DFT results

Task: estimate the PET-OMat-S (machine-learned potential) result for gallium-III (remark: doubtful: it relaxed to a cell whose proportions differ from the given one's by over 8%).
Answer: unit cell volume 38.25 Å³ and number of atoms in the cell 2

Task: estimate the r2SCAN+D3(BJ) result for Ba2SrO3 in Cmcm.
Answer: volume of the conventional unit cell (Z = 4) 458.0 Å³

Q: What does r²SCAN give for Zr5Ti4N10 in P-1?
A: The unit-cell volume (19 atoms) is 215.3 Å³ and the volume per atom is 11.33 Å³.

Q: What does GGA-PBEsol give for SbO2 in Fm-3m?
A: The unit cell volume is 144.9 Å³ and the number of atoms in the cell is 12.

Q: What does r2SCAN+rVV10+SOC give for PbSc2S4 in R-3m?
A: The cell volume (hexagonal axes) is 475.8 Å³ and the number of formula units Z is 3.

Task: estimate the r²SCAN result for SrCu2Se2 in Fddd.
Answer: volume of the unit cell (Z = 8) 859.2 Å³ and volume per atom 21.48 Å³

Q: What does GGA-PBEsol give for MoWO3 in R3c?
A: The unit cell volume (hexagonal axes) is 313.0 Å³ and the number of atoms in the cell is 30.

Q: What does GGA-PBEsol give for CrPt7 in I4/mmm?
A: The cell volume (16 atoms) is 234.8 Å³.

Task: estimate the r²SCAN result for Hg2SiSe4 in P-42m.
Answer: cell volume (Z = 1) 193.2 Å³ and volume per atom 27.60 Å³

Q: What does HSE give for rocksalt barium polonide?
A: The cell volume (Z = 4) is 371.4 Å³.

Task: estimate the r²SCAN result for CaMg2Sb2 in P-3m1.
Answer: unit-cell volume 142.4 Å³ and number of atoms in the cell 5

Q: What does LDA give for Mg4BrClI6 in Cm?
A: The unit cell volume is 728.4 Å³, the number of formula units Z is 2 and the volume per atom is 30.35 Å³.

Task: estimate the SevenNet-0 (machine-learned potential) result for Ti3MoCo2SiGe2 in Pm.
Answer: volume of the conventional unit cell (9 atoms) 128.9 Å³ and volume per atom 14.32 Å³

Q: What does M06-SX give for yttrium diselenide in P-1?
A: The cell volume V (Z = 2) is 159.7 Å³.

Q: What does HSE give for beta-MoSi2 in P6222?
A: The volume of the unit cell is 118.6 Å³ and the number of formula units Z is 3.

Q: What does SevenNet-0 (machine-learned potential) give for KNaTa2O6 in Amm2?
A: The volume of the unit cell (20 atoms) is 257.2 Å³.